Calculated properties

## Nb₁₂ZnSn₃ (space group Pmmm, orthorhombic)
r²SCAN results
volume of the unit cell (Z = 1): 292.3 Å³

## FePtPd₃Ir₃ (space group Pmm2, orthorhombic)
SevenNet-0 (machine-learned potential) results
volume of the unit cell: 116.1 Å³
number of atoms in the cell: 8

## TaNbC₂ (space group P4/mmm, tetragonal)
GGA-PBE results
volume of the unit cell: 44.98 Å³
number of formula units Z: 1

## Hg₈S₅Te₃ (space group P3m1, trigonal)
PET-MAD-S 1.6 (machine-learned potential) results
volume of the unit cell: 470.9 Å³
number of formula units Z: 1

## Na2SnCl6 (space group R-3)
r2SCAN+rVV10 results
volume of the unit cell (hexagonal axes, 27 atoms): 682.0 Å³

## BeCd₄STe₄ (space group Imm2, orthorhombic)
MACE-MPA-0 (machine-learned potential) results
volume of the unit cell: 626.9 Å³
number of atoms in the cell: 20

## ScTaIn₂As₂ (space group F222, orthorhombic)
LDA results
volume of the unit cell (24 atoms): 445.6 Å³

## Os4Sb4TeS3 (space group P1)
GGA-PBEsol results
volume of the unit cell (12 atoms): 232.2 Å³